{"compound": "Ta9TlGaTe4 (001) surface", "space_group": "P4/mmm", "method": "r2SCAN", "surface energy [J/m2]": 0.16}
{"compound": "Mg3Al2N4", "space_group": "C2/c", "method": "r2SCAN", "energy of formation [eV/atom]": -1.14}
{"compound": "Cu3NbSe3S", "space_group": "R3m", "method": "r2SCAN+SOC", "undoped conductivity over relaxation time (900 K) [×10¹⁸ per Ω m s]": 0.00079}
{"compound": "HfNiSi2", "space_group": "Pmn2_1", "method": "HSE06", "density of states within about 0.2 eV of the Fermi level [states/eV per atom]": 0.205}
{"compound": "LaMg3Ru", "space_group": "P21/m", "method": "r2SCAN", "reflectance (450 nm) [%]": 56, "reflectance (550 nm) [%]": 56, "reflectance (633 nm) [%]": 58, "reflectance (650 nm) [%]": 59}
{"compound": "Ba3Se2S", "space_group": "Immm", "system": "hole transport", "method": "r2SCAN+SOC", "highest power factor over relaxation time (with a coefficient of at least 100 microvolt per K, 300 K) [×10¹⁰ W/(m K² s)]": 20}
{"compound": "BaSr2Ir", "space_group": "Cm", "method": "r2SCAN+rVV10", "nearest neighbours (Ba–Ir) [Å]": 2.93, "nearest neighbours (Sr–Ir) [Å]": 2.94}
{"compound": "RuB3", "space_group": "P-6m2", "method": "r2SCAN", "net moment [μB/atom]": 0.00}